MgAlAsTe (space group #156) was studied in HSE, where its calculated minimum vertical gap between the valence and conduction bands equals 1.34 eV.

Li3BiS3 (space group #148) was studied in HSE, where its calculated minimum vertical gap between the valence and conduction bands equals 3.18 eV, its calculated electronic band gap Eg with SOC included equals 2.23 eV and its calculated minimum direct band gap with spin-orbit coupling equals 2.39 eV.

Cs2ZnFe3F12 (space group C2/m) was studied in HSE, where its calculated minimum vertical gap between the valence and conduction bands equals 1.24 eV.

Na2CoGeO4 (space group Pc) was studied in r²SCAN+U, where its calculated minimum vertical gap between the valence and conduction bands equals 2.57 eV.

Tl2ReCl6 (space group #225) was studied in HSE, where its calculated minimum vertical gap between the valence and conduction bands equals 3.03 eV.

Within r²SCAN, cristobalite-type phosphorus oxynitride (space group #24) is found to have a calculated minimum vertical gap between the valence and conduction bands of 6.28 eV.

Li4Sr3Ge2N6 (space group #12) was studied in GW (G0W0@r²SCAN), where its calculated minimum vertical gap between the valence and conduction bands equals 4.02 eV, its QP renormalization factor Z_VBM equals 0.76, its quasiparticle weight at the conduction band minimum equals 0.81, its calculated electronic band gap Eg with SOC included equals 3.77 eV and its calculated minimum direct band gap with spin-orbit coupling equals 4.02 eV.

SrMg2Ga2N4 (space group #83) was studied in HSE, where its calculated minimum vertical gap between the valence and conduction bands equals 2.87 eV.

MnTiO4 (space group #109) was studied in HSE, where its calculated minimum vertical gap between the valence and conduction bands equals 2.39 eV.

NaSrScCl6 (space group P-31c) was studied in HSE, where its calculated minimum vertical gap between the valence and conduction bands equals 5.55 eV and its calculated electronic band gap Eg with SOC included equals 5.42 eV.

BaEuCu2Te2F2 (space group #99) was studied in HSE, where its calculated minimum vertical gap between the valence and conduction bands equals 2.09 eV and its calculated electronic band gap Eg with SOC included equals 1.82 eV.

ZrTeO4 (space group #14) was studied in HSE, where its calculated minimum vertical gap between the valence and conduction bands equals 4.09 eV.